First-principles data

Q: What does hybrid DFT (HSE06) give for V4KO8 (C2/m, #12)?
A: The largest sphere-integrated V moment magnitude is 1.45 μB.

Task: estimate the hybrid DFT (HSE06) result for RbRa2IrO6 (P21/c).
Answer: largest sphere-integrated Ir moment magnitude 0.80 μB and largest sphere-integrated O moment magnitude 0.19 μB

Task: estimate the hybrid DFT (HSE06) result for VAl2ZnO6 (C2/c, #15).
Answer: largest sphere-integrated V moment magnitude 0.74 μB

Task: estimate the hybrid DFT (HSE06) result for Sr5Mn4O13C (Pm, #6).
Answer: largest sphere-integrated Mn moment magnitude 3.24 μB

Q: What does hybrid DFT (HSE06) give for Mn2Eu2BaO7 (Cmcm, #63)?
A: The largest sphere-integrated Eu moment magnitude is 6.05 μB and the largest sphere-integrated Mn moment magnitude is 3.37 μB.